Computed values

At the r2SCAN meta-GGA level, a film of largely disordered NiZr on a-HfO$_{2}$, with 7 interfacial O atoms per nm² (remark: a learned potential made the glass) shows a Φ$_{m}$,vac (separated metal slab) of 4.400 eV.